Co3CrSe4 (space group P-43m, no. 215); DFT-r2SCAN; valence-band separation Ev1 − Ev2 within the VBM spin channel 0.06 eV